Computed values

With HSE, we obtain for a vacant S site in SSe$_3$Si$_2$ [Cm] a transition level above valence band (0/-1) of 2.83 eV and a transition level below conduction band (0/-1) of 0.06 eV.
Calculations on Y6P5 [C2/m] with r²SCAN yield a states at the Fermi level of 0.24 per eV per atom.